Task: estimate the r²SCAN result for the (101) surface of Cu2FeSnSe4 (I-42m) (ending in half a plane of Sn over Se).
Answer: calculated band gap energy at the crystal face 0.31 eV